DFT results

MgBeZn2S4 (P3m1)
functional: PBEsol
unit-cell volume: 149.9 Å³
number of atoms in the cell: 8

HfZrN2 (C2/m)
functional: SevenNet-l3i5 (machine-learned potential)
cell volume (8 atoms): 95.85 Å³

Cs₆F₂STe (Fm3̄m)
functional: r²SCAN+D4
unit-cell volume: 1505 Å³
number of formula units Z: 4
volume per atom: 37.63 Å³

PbZnTe2 (R-3m)
functional: r2SCAN
cell volume V (hexagonal axes, Z = 3): 345.4 Å³

AlCl₆Mn (C2)
functional: r²SCAN+rVV10
volume of the unit cell: 361.0 Å³
number of atoms in the cell: 16

AsBi₂Ga₅P₂ (C2)
functional: LDA
unit cell volume: 479.3 Å³
number of formula units Z: 2

orthorhombic PdSe₂ (Pbca)
functional: BLYP
remark: it relaxed far from the starting structure
unit cell volume: 617.6 Å³
number of formula units Z: 4

Cu₅In (P6̄2m)
functional: r2SCAN
volume of the unit cell (Z = 1): 78.18 Å³